When trigonal Sr2EuSe3 in No. 164 is calculated with r2SCAN+rVV10, the ħω_p is 0.48 eV, the square root of the mean-square Fermi velocity is 1.82 ×10⁵ m/s, the ρλ is 602 ×10⁻¹⁶ Ω m², the ωp,min is 0.43 eV, the plasma frequency along the direction where it is highest is 0.50 eV and the ρ0λ along the best axis is 525 ×10⁻¹⁶ Ω m².
We ran r²SCAN on monoclinic Rb2Au2Sn in No. 15 and found that its ħω_p is 2.45 eV, its square root of the mean-square Fermi velocity is 5.92 ×10⁵ m/s, its ρλ is 51.2 ×10⁻¹⁶ Ω m², its ωp,min is 1.96 eV, its plasma frequency along the direction where it is highest is 3.10 eV and its ρ0λ along the best axis is 35.8 ×10⁻¹⁶ Ω m².